Simulation summary

crystal, space group, case, theory, remark, surface formation energy [J/m^2]
SrAlSiH, "P3m1, No. 156", (0001) surface, r²SCAN, may be polar, 0.8
Gd3Sn7, "Cmmm, No. 65", "(110) surface, terminated by half a layer of Sn over Sn and Gd", r²SCAN, -, 0.8
KCdCl3, "Pnma, No. 62", "(001) surface, terminated by Cl over K", r²SCAN+rVV10, -, 0.3
Sr4Zr3O10, "Pbca, No. 61", (001) surface, r²SCAN, -, 0.8
Hf2MoZn2, "Cmmm, No. 65", "(100) surface, 3.6 Å slab", r²SCAN, -, 1.9